Computed values

compound  space group  system  functional  remark  calculated E_gap [eV]  expt.
MgTi2Pt9  P4/mmm  -  r²SCAN  -  0.0  -
monoclinic SrVP2O8  C2/m  -  HSE06  -  3.1  -
monoclinic Ni5O8  C2/m  -  HSE12s  not the ground state  1.4  -
tetragonal calcium wolframate  I4_1/a  -  HSE06  -  5.8  -
trigonal Th2N2Se  P-3m1  +1% uniaxial strain along [1-100]  PBEsol  -  1.3  -
marcasite-type ruthenium dinitride  -  -  HSE12s  -  0.0  -
SnO  Pmn21  -  HISS  -  2.4  SnO (P4/nmm): band gap 0.7 eV (indirect, approximate)
orthorhombic Ac3Sb2N  Pnma  -  HSE06  -  0.6  -
Ag1.75Cu0.25CdSiS4  Pmn2_1  random alloy  HSE06  -  2.2  -
orthorhombic AZTS  Aem2  -  HSE06  -  1.3  -
MgRhIn4  Pmma  -  r²SCAN  -  0.0  -
monoclinic V3Mn2O8  C2/m  -  HSE06  -  2.0  -
BeZnTe2  Cm  -  r²SCAN  -  2.4  -
tetragonal SnZnCs2Te4 (100)  I-42m  13.5 Å film  r2SCAN+SOC  -  1.3  -
monoclinic Co2GeSi  P2_1  -  r²SCAN  -  0.0  -
Ca4SbAsI2  P2/m  -  HSE06  -  1.7  -
trigonal Pd2ZrBaSb2  P-3m1  -3% biaxial strain in the (0001) plane  MS-PBEl  -  0.0  -
rock salt lead monoselenide  Fm-3m  -  HSEsol  -  0.6  band gap 0.27 eV (halite)
trigonal TiHf2GeC4  P3m1  -  mTASK  -  1.6  -
tetragonal AlInZnSe4  I-4  -  HSE06  -  2.4  -
Sr2La2MgTi3O12  P1  -  HSE06  -  3.7  -
tetragonal Ga2VHf2  P4/mbm  -  r²SCAN  -  0.0  -
PdPt2AuO6  Cmmm  -  HSE06  -  0.9  -
monoclinic Co2Ag3Cl8  C2/m  -  HSE06  -  0.0  -